formula	symmetry	system	functional	remark	result	experiment
Fe2Ir4GaAl	P4/mmm	-	r²SCAN+rVV10	-	lowest ω_opt(Γ) (< 0 if imaginary) 102.7 cm⁻¹	-
chalcopyrite-type ZnSiP2	-	-	r²SCAN	-	ΔEf -0.40 eV per atom	formation enthalpy -123.9 kJ/mol
KNiO6I	P312	-1.2% uniaxial strain along [0001]	PBEsol+DMFT	-	max. long-lived d moment (PM state) 0.015 μB; largest instantaneous d-shell magnetic moment 1.177 μB	-
RhMnCa2O6	P21/m, No. 11	-	r²SCAN+U	-	shortest Mn–O bond length 1.92 angstrom; shortest Rh–O bond length 1.96 angstrom; shortest Ca–O bond length 2.28 angstrom	-
InSb2Se	C2/m, No. 12	-	HSE06+SOC	-	mh* in the heaviest direction 1.4 m_e; hole density-of-states effective mass 0.76 m_e; Nv at 300 K 1.7e+19 per cm³	-
CaCdSnO4	Imma	-	r²SCAN shifted to the HSE06 gap	-	n(0) 1.88; ε_inf 3.53; refractive index at 589 nm 1.92; long-wavelength Δn 0.033; optical birefringence at 589 nm 0.036; Abbe number (νd) 31	-
GaNi2Sc3	P4/mmm, No. 123	-	r²SCAN	-	energy below which phonons contribute half of the electrical resistivity at 77 K 9.6 meV	-
Cu2GeSe0.733S2.267	Imm2, No. 44	configurationally random alloy	HSE	-	band gap from the valence band maximum to the conduction band edge near k = (0, 0.97, 0.12) 0.70 eV; band gap from the valence band maximum to the conduction band edge near k = (0, 0.42, 0.02) 0.77 eV; band gap from the valence band maximum to the conduction band edge near k = (0, 0.76, 0) 0.79 eV	-
Pd2Ni2Ti2ZrAs4	Pm, No. 6	-	r²SCAN	-	shortest Ni–As bond length 2.32 angstrom; shortest Ti–As bond length 2.49 angstrom; shortest Pd–As bond length 2.50 angstrom; shortest Zr–As bond length 2.68 angstrom	-
CuTb2CsSe4	Cmcm, No. 63	-	r²SCAN	-	bulk modulus B 49 GPa	-
LiBe2H11B2 (110)	I-4, No. 82	-	r²SCAN	-	surface energy per unit area 0.01 J/m²	-
ordered CdTe0.25S0.75	P-43m, No. 215	-	HSE06 with spin-orbit coupling where it matters, at 300 K	-	valence-band DOS effective mass md* from HSE06 1.20 m_e	-
Sn9La2Sr	P4/mmm, No. 123	-	r²SCAN	-	per-atom electron population of the occupied La(5d) states 2.4; occupied La 5d band center relative to the Fermi level -2.93 eV; per-atom electron population of the occupied La(4f) states 0.2; occupied La 4f band center relative to the Fermi level -1.24 eV; per-atom electron population of the occupied Sn(5s) states 1.6; occupied Sn 5s band center relative to the Fermi level -7.03 eV	-
K3NaSn2Se	Fd-3m	(110) surface	r²SCAN+rVV10	-	VBM depth below vacuum 2.69 eV	-
Zn2BaSi2	I4/mmm, No. 139	-	r²SCAN	-	critical temperature for superconductivity with Coulomb parameter μ* = 0.10 0.11 K; critical temperature for superconductivity with Coulomb parameter μ* = 0.16 0.00 K	-
BaAl2Si2	Pnma	electrons	r²SCAN+SOC	The undoped crystal's own electrons and holes change the coefficient by 10 μV/K or more up to 10²⁰ per cm³ at 300 K, up to 10²⁰ at 600 K and up to 10²⁰ at 900 K, and the second set's often at heavier doping and lower temperature too. Those values, of which some even have their sign reversed, hang on the overlap, and on giving electrons and holes the same relaxation time. r2SCAN can close a real gap. HSE06 gives these bands no gap	maximum power factor per unit relaxation time (PF/τ) at 300 K 3.6 ×10¹⁰ W/(m K² s); maximum power factor per unit relaxation time (PF/τ) at 600 K 9.8 ×10¹⁰ W/(m K² s); maximum power factor per unit relaxation time (PF/τ) at 900 K 16 ×10¹⁰ W/(m K² s)	-
RbLiNpBr6	P-31c	-	r²SCAN+U	-	E_above_hull 16 meV per atom; calculated density 3.96 g/cm³	-
β-Ba3Ge4	P42/mnm, No. 136	-	r²SCAN	-	ΔEf -0.69 eV per atom	-
FeMgCa2O6	C2/m, No. 12	-	r²SCAN+U	-	average Bader volume of Ca 11.6 Å^3; average Bader volume of Mg 4.2 Å^3; average Bader volume of Fe 5.9 Å^3; average Bader volume of O 12.6 Å^3	-
SnCuEr	P63/mmc, No. 194	-	r²SCAN	-	imaginary part of the dielectric constant due to interband transitions at 0.5 eV 12; imaginary part of the dielectric constant due to interband transitions at 0.75 eV 29; imaginary part of the dielectric constant due to interband transitions at 1 eV 49; imaginary part of the dielectric constant due to interband transitions at 1.25 eV 26; imaginary part of the dielectric constant due to interband transitions at 1.5 eV 22; imaginary part of the dielectric constant due to interband transitions at 2 eV 15	-
EuB2O4	Pbcn	-	r²SCAN	-	VBM offset between the two spin channels 5.23 eV; spin splitting between the conduction band edges 0.21 eV	-
TiCrO3	P1, No. 1	-	r²SCAN+U and HSE06	signs depend on the cell's orientation	piezoelectric coefficient e11 -0.66 C m⁻²; piezoelectric coefficient e12 -0.41 C m⁻²; piezoelectric coefficient e13 0.08 C m⁻²; piezoelectric coefficient e14 -0.64 C m⁻²; piezoelectric coefficient e15 0.05 C m⁻²; piezoelectric coefficient e16 -0.06 C m⁻²	-
Al4PdSr	Pmma, No. 51	-	r²SCAN	-	imaginary part of the dielectric constant due to interband transitions at 0.5 eV 19; imaginary part of the dielectric constant due to interband transitions at 0.75 eV 20; imaginary part of the dielectric constant due to interband transitions at 1 eV 27; imaginary part of the dielectric constant due to interband transitions at 1.25 eV 32; imaginary part of the dielectric constant due to interband transitions at 1.5 eV 35; imaginary part of the dielectric constant due to interband transitions at 2 eV 28	-
Fe2PtGa3	P4/mmm	-	GGA-PBEsol	-	volume per atom 12.7 Å3/atom	-
La2NiO4	Cmce	at 2.5 GPa	GGA-PBEsol	-	largest O–ligand distance in the first coordination shell 2.332 angstrom; ΔV/V0 -1.732 %	-
VFe2O5	C2/c, No. 15	-	HSE	-	ΔEf -2.02 eV per atom	-
PtCaP	I41md, No. 109	-	r²SCAN	-	reflectivity (450 nm) 37 %; reflectivity (550 nm) 43 %; reflectivity (633 nm) 47 %; reflectivity (650 nm) 49 %	-
CuZrSiP	P4/nmm, No. 129	-	r²SCAN	-	magnetic moment per atom 0.00 μ_B/atom	-
AlMgLa2N	P4/mmm, No. 123	-	r²SCAN	-	real part ε1 of the complex permittivity for 633 nm light 2.3; imaginary dielectric function ε2(633 nm) 19	-
PtYSi	P-6m2, No. 187	-	r²SCAN	-	ΔEf -1.25 eV per atom	-
CH3LaO7S	P43, No. 78	-	r²SCAN+rVV10	-	conduction-band effective mass 10.00 m_e	-
ZrCoCuZn	F-43m	-	MS-B86bl	-	magnetic moment per atom 0.42 μ_B/atom	-